First-principles data

Crystal; Space group; Theory; Remark; Result
CsBeTiTe3; P2_1/m; r2SCAN+rVV10; -; "cell volume 381.4 Å³; number of atoms in the cell 12"
SnGeSi; Imm2; optB88-vdW; -; unit cell volume (6 atoms) 139.0 Å³
Cu2ZnSiSeS3; Pc; r2SCAN; -; volume of the unit cell (16 atoms) 298.6 Å³
ScPd2Tl; Fm-3m; r2SCAN+rVV10; -; volume of the unit cell (16 atoms) 281.8 Å³
MgBeSe2; P3m1; MS2; -; cell volume V (4 atoms) 85.95 Å³
Mn2MoIn; Fm-3m; PBEsol; -; cell volume (Z = 4) 222.9 Å³
Ga(NH2)I2; P2_12_12_1; r2SCAN; -; unit cell volume (24 atoms) 617.3 Å³
A-site-ordered perovskite strontium copper titanate; -; r2SCAN+U; -; unit-cell volume (Z = 2) 411.2 Å³
TaSn2; Fddd; r2SCAN+D3(BJ)-ATM; -; "volume of the conventional unit cell 1061 Å³; number of formula units Z 16"
Mg3BN3 (magnesium boron nitride); P6_3/m; rSCAN; -; "unit-cell volume 139.8 Å³; number of atoms in the cell 14"
NaSbPo2; C2/c; r2SCAN+rVV10; -; "volume of the unit cell 545.1 Å³; number of atoms in the cell 16"
Cu2SiO3; P-42m; HSE06; -; "unit-cell volume 637.7 Å³; number of formula units Z 4"
chalcostibite CuSbS2; Pnma; PET-MAD-S 1.6 (machine-learned potential); -; unit-cell volume (Z = 4) 335.1 Å³
Cd2Be3Se5; C2; r2SCAN+rVV10; -; "unit cell volume 419.0 Å³; number of formula units Z 2"
CaSr3Ni; Fmm2; PBEsol; -; unit-cell volume (20 atoms) 789.9 Å³
Zn2Sb2O7; C2/m; r2SCAN; -; "volume of the conventional unit cell 312.7 Å³; number of atoms in the cell 22"
TiMo2NbC2; Pm; r2SCAN; -; unit cell volume (Z = 1) 77.57 Å³
β-gallium oxide; C2/m; PBEsol; -; "unit cell volume 211.2 Å³; number of atoms in the cell 20"
Ag2HgSnS4; I-42m; vdW-DF3-opt1; -; unit cell volume (Z = 2) 387.7 Å³
Ba2Li3Ge; R-3m; SCAN+rVV10; doubtful: it relaxed to a cell whose proportions differ from the given one's by over 8%; "cell volume V (hexagonal axes, Z = 3) 516.6 Å³; volume per atom 28.70 Å³"
calcite-type manganese carbonate; -; PET-OMat-S (machine-learned potential); -; "unit cell volume (hexagonal axes) 323.1 Å³; number of atoms in the cell 30; volume per atom 10.77 Å³"
Pd3CuSn2; P4/mmm; PBEsol; -; unit cell volume (6 atoms) 97.32 Å³
LuAlBr2Cl4; P1; rVV10; -; unit-cell volume (8 atoms) 216.4 Å³
Y2PdGa6; Fm-3m; r2SCAN; -; volume of the unit cell (36 atoms) 670.7 Å³